Q: What does DFT-r2SCAN give for Ba₄MgTa₁₀O₃₀ (Imm2, orthorhombic)?
A: The conventional cell volume is 1210 Å³, the number of atoms in the cell is 90 and the volume per atom is 13.45 Å³.

Q: What does DFT-r2SCAN give for Mo₅Ag (C2/m, monoclinic)?
A: The conventional cell volume is 190.4 Å³ and the number of formula units Z is 2.

Q: What does DFT (LDA) give for moissanite-6H (silicon carbide)?
A: The conventional cell volume is 122.6 Å³, the number of atoms in the cell is 12 and the volume per atom is 10.21 Å³.

Q: What does DFT-r2SCAN give for BaLu2PtO5 (P4/mbm)?
A: The conventional cell volume (Z = 2) is 242.5 Å³.

Task: estimate the DFT-PBEsol result for Ta2O5 (Cmmm).
Answer: conventional cell volume 193.5 Å³ and number of formula units Z 2

Task: estimate the DFT-PBEsol result for sodium lanthanum sulfide (R3̄m, rhombohedral).
Answer: conventional cell volume (hexagonal axes, 12 atoms) 297.8 Å³

Task: estimate the DFT-r2SCAN result for SrRu₂Pb₂ (I4/mmm, tetragonal).
Answer: conventional cell volume 244.2 Å³ and number of formula units Z 2

Q: What does PET-MAD-S 1.6 (machine-learned potential) give for Hf (Cmcm)?
A: The conventional cell volume (4 atoms) is 90.05 Å³ and the volume per atom is 22.51 Å³.

Task: estimate the BEEF-vdW result for Ti₂NbAl₉ (Fmmm, orthorhombic).
Answer: conventional cell volume (48 atoms) 762.7 Å³

Task: estimate the DFT-r2SCAN result for Ni₃IrGa₂ (P2/m, monoclinic).
Answer: conventional cell volume (Z = 1) 72.90 Å³

Task: estimate the DFT-r2SCAN result for MgZn2Ge6As8 (P4332).
Answer: conventional cell volume (68 atoms) 1586 Å³

Task: estimate the r2SCAN+rVV10 result for B2 AuCd (Pm3̄m, cubic).
Answer: conventional cell volume 37.34 Å³ and number of atoms in the cell 2